SrMg5P4 (P-3m1), +0.75% shear strain between [11-20] and [0001]; HSE; calculated E_gap 1.88 eV
Y2PdCuAl4 (Amm2), (001) surface, ending in Y over 2 Al and Pd and, on the other side, ending in Y over 2 Al and Cu; r²SCAN; averaged surface energy E_surf 1.34 J/m^2; isotropic part of the mean tensile surface stress 0.8 N/m
La4P2Cl3 (P-3m1); r²SCAN+rVV10; real part of the dielectric constant at a wavelength of 633 nm 0.62; imaginary permittivity ε″ at 633 nm 1.2
ZrPoS (P3m1); r²SCAN+rVV10; electric field gradient (EFG) V_zz at zirconium nuclei -0.33 ×10²¹ V/m²; Zr quadrupolar asymmetry parameter η_Q 0.00; Zr quadrupolar coupling magnitude 1.39 MHz; highest Zr NQR frequency 0.418 MHz; electric field gradient (EFG) V_zz at polonium nuclei -24.3 ×10²¹ V/m²; Po quadrupolar asymmetry parameter η_Q 0.00
NiSc7I12 (R-3); r²SCAN+rVV10; second-order elastic constant C11 49.4 GPa; second-order elastic constant C12 12.7 GPa; second-order elastic constant C13 11.0 GPa; second-order elastic constant C33 53.4 GPa; second-order elastic constant C44 15.7 GPa; second-order elastic constant C14 -1.2 GPa
Ca6As2ON (P4/mmm); r²SCAN; imaginary part of the dielectric constant due to interband transitions at 3 eV 3.8; imaginary part of the dielectric constant due to interband transitions at 5 eV 9.7
SrMgPd2Si2 (P-3m1); r²SCAN; Sr 4d PDOS at E_F (states/eV/Sr atom) 0.44; Pd 4d PDOS at E_F (states/eV/Pd atom) 0.21; Si 3p PDOS at E_F (states/eV/Si atom) 0.58
La2Ir4CuGa3 (P-4m2); r²SCAN; average volume per atom 18.6 Å^3/atom
PdCu2Bi (Fm-3m); r²SCAN+rVV10; average volume per atom 16.0 Å^3/atom
Zn3Pt6CoNi2 (C2/m); LDA (remark: doubtful); net spin moment 0.28 μB per atom
LiCuZnMn3O8 (P213); r²SCAN+U; average volume per atom 9.9 Å^3/atom
ScAl2Sn (I4/mmm); r²SCAN; σ_abs/V for a small spherical nanoparticle in water at λ = 400–700 nm 8.7 μm²/μm³; σ_abs/V for a small spherical nanoparticle in water at λ = 700–1350 nm 3.5 μm²/μm³
Rh9Co2Zn (P4/mmm), neutral cobalt vacancy (V_Co), 48-atom cell; HISS; largest single-site spin moment (m_max) 2.559 μ_B
Ti (P6/mmm), +1.5% uniaxial strain along [0001]; r²SCAN; unit-cell edge length a 4.556 Å; lattice constant c 2.867 Å; theoretical density 4.627 g/cc; mean NN distance 2.709 Å; shortest Ti nearest-neighbour distance 2.630 Å; d_max from Ti to its first coordination shell 2.995 Å; vs experiment: unstrained Ti (P63/mmc): density 4.5 g/cm³ (298 K); unstrained Ti (ω, P6/mmm): a = 4.625, c = 2.813 Å
InAl3N2As2 (P3m1), (11-20) surface, 9.1 Å film; r²SCAN; surface electron affinity 4.48 eV
BaLa5Ir3 (P3m1); r²SCAN; average volume per atom 34.6 Å^3/atom